With DFT-PBE, we obtain for Mn3GeO6 (R3) a calculated density of 5.30 g/cm³, a formation energy with respect to competing phases of 32 meV atom⁻¹ and an E_coh of 4.99 eV per atom. Calculations on CsKP4O11 (C2) with DFT-r2SCAN yield a magnetic moment per atom of 0.00 μ_B/atom. Calculations on hexagonal BN (+1.5% (0001) biaxial strain, out-of-plane dimension fixed) with GW (G0W0@PBE) yield a calculated bandgap of 4.69 eV. Experimentally, unstrained BN (hexagonal, P63/mmc) has a band gap of 5.96 eV. Calculations on 2H-SnS2 (P-3m1) (-3% (0001) biaxial strain, out-of-plane dimension fixed) with PBE+D3(BJ) yield a calculated bandgap of 1.30 eV. Measurements on unstrained SnS2 (2H, P-3m1) find a band gap of 2.2 eV (indirect). Calculations on CuHoGeCl6 (R3) with DFT-r2SCAN yield an atomic volume of 26.3 Å^3/atom. Calculations on CrNi2LiO4 (Cmmm) with a learned potential, quasi-harmonic to first order, on a structure that the potential relaxed and DFT didn't yield a thermal expansion coefficient along the c axis at room temperature from a machine-learned potential of 9.3 ppm/K. Calculations on Nb2CBr2 (R-3m) with r²SCAN+rVV10 yield a magnetic moment per atom of 0.00 μ_B/atom. With DFT-r2SCAN, we obtain for ScCsCl3 (P63/mmc) a ΔHf of -2.30 eV per atom.